HgTe (space group F-43m) was studied in vdW-DF-cx, where its unit cell volume equals 280.2 Å³ and its number of formula units Z equals 4.

face-centered cubic ruthenium was studied in DFT-r2SCAN, where its unit cell volume equals 54.25 Å³, its number of atoms in the cell equals 4 and its volume per atom equals 13.56 Å³.

In2GaAlO4 (space group P312) was studied in MACE-MPA-0 (machine-learned potential), where its unit cell volume (24 atoms) equals 310.4 Å³ and its volume per atom equals 12.93 Å³.

Within Stillinger-Weber (force field), Hg2 S1 Se1 Te1 Zn1 (space group P21, no. 4) is found to have a unit cell volume (12 atoms) of 322.8 Å³.

Cu2 Ge1 O3 (space group Imm2, no. 44) was studied in DFT-PBEsol, where its unit cell volume equals 140.8 Å³, its number of formula units Z equals 2 and its volume per atom equals 11.73 Å³.

Within DFT-PBEsol, Ag1 Ni2 Pd1 Sn2 (space group Cmmm, no. 65) is found to have a unit cell volume (12 atoms) of 210.0 Å³.

ordered Hf0.25Ti1.75N (space group Imm2, no. 44) was studied in MACE-MPA-0 (machine-learned potential), where its unit cell volume equals 306.6 Å³ and its number of atoms in the cell equals 24.

Within DFT-PBEsol, GeSiO4 (space group P321) is found to have a unit cell volume of 202.6 Å³ and a number of formula units Z of 2.

Cu1 Li1 Mg1 Zn1 (space group F-43m, no. 216) was studied in DFT-PBEsol, where its unit cell volume (16 atoms) equals 236.1 Å³ and its volume per atom equals 14.76 Å³.

TaRuCo (space group P63/mmc) was studied in DFT-r2SCAN, where its unit cell volume (6 atoms) equals 81.61 Å³.

Ti2Au (space group I4/mmm) was studied in DFT-r2SCAN, where its unit cell volume (Z = 2) equals 101.9 Å³.

Ca3Zn4P4 (space group Immm) was studied in PET-OMAD-S (machine-learned potential), where its unit cell volume (Z = 2) equals 401.4 Å³ and its volume per atom equals 18.25 Å³.

Within DFT-PBEsol, Ge1 N2 Te1 Zr6 (space group Pmmn, no. 59) is found to have a unit cell volume of 341.6 Å³, a number of atoms in the cell of 20 and a volume per atom of 17.08 Å³.

Cd2 S6 Se1 Te1 Zn6 (space group Pm, no. 6) was studied in PET-OMat-S (machine-learned potential), where its unit cell volume equals 371.4 Å³, its number of formula units Z equals 1 and its volume per atom equals 23.21 Å³.

Within r2SCAN+U, Al1 Cr1 F4 Li6 O4 (space group P2/m, no. 10) is found to have a unit cell volume of 131.0 Å³, a number of formula units Z of 1 and a volume per atom of 8.190 Å³.

Within PBE0, Ge1 O8 Ti3 (space group P2/m, no. 10) is found to have a unit cell volume (Z = 1) of 120.6 Å³ and a volume per atom of 10.05 Å³.

As7 Ga8 P1 (space group F-43m, no. 216) was studied in DFT-r2SCAN, where its unit cell volume equals 1435 Å³ and its number of formula units Z equals 4.

Within DFT-r2SCAN, Co1 La6 Sn2 (space group Amm2, no. 38) is found to have a unit cell volume of 564.5 Å³ and a number of formula units Z of 2.

Within DFT-PBEsol, Ag1 Al1 Mg1 Te3 (space group Cm, no. 8) is found to have a unit cell volume of 373.2 Å³ and a number of atoms in the cell of 12.

Within DFT-r2SCAN, Fe1 V3 (space group Pm-3n, no. 223) is found to have a unit cell volume of 98.57 Å³ and a number of formula units Z of 2.

Within DFT-PBEsol, Ag1 Nb3 O8 (space group C2/c, no. 15) is found to have a unit cell volume of 593.0 Å³, a number of atoms in the cell of 48 and a volume per atom of 12.35 Å³.

Ac1 Al1 O3 (space group Pm-3m, no. 221) was studied in DFT-PBE, where its unit cell volume (5 atoms) equals 58.70 Å³.

Within DFT-r2SCAN, Cu2 O6 Ru1 (space group P1, no. 1) is found to have a unit cell volume of 628.0 Å³ and a number of formula units Z of 6.

stannite Cu2HgGeTe4 was studied in WC, where its unit cell volume (Z = 2) equals 459.3 Å³.

CaCl2-type calcium bromide (space group Pnnm, no. 58) was studied in PBE0, where its unit cell volume equals 202.0 Å³, its number of atoms in the cell equals 6 and its volume per atom equals 33.66 Å³.

Within SevenNet-l3i5 (machine-learned potential), Al4Se3STe2 (space group Cm) is found to have a unit cell volume (20 atoms) of 584.1 Å³.

Within SCAN+rVV10, Bi2 Mg1 O6 Zr1 (space group R-3, no. 148) is found to have a unit cell volume (hexagonal axes, Z = 3) of 403.3 Å³.

Within DFT-PBEsol, Al1 Bi2 Ga2 N5 (space group I-4m2, no. 119) is found to have a unit cell volume of 286.4 Å³, a number of atoms in the cell of 20 and a volume per atom of 14.32 Å³.

monoclinic potassium ytterbium tungstate was studied in rVV10, where its unit cell volume (48 atoms) equals 640.3 Å³ and its volume per atom equals 13.34 Å³.

Within r2SCAN+rVV10, Nb3Ni2 (space group P63/mmc) is found to have a unit cell volume of 163.2 Å³ and a number of atoms in the cell of 10.

hcp Mg (space group P63/mmc) was studied in DFT-r2SCAN, where its unit cell volume equals 45.17 Å³ and its number of atoms in the cell equals 2.

Within DFT-HSE06, Ba3 Nb2 O9 Sr1 (space group P63/m, no. 176) is found to have a unit cell volume of 494.1 Å³ and a number of formula units Z of 2.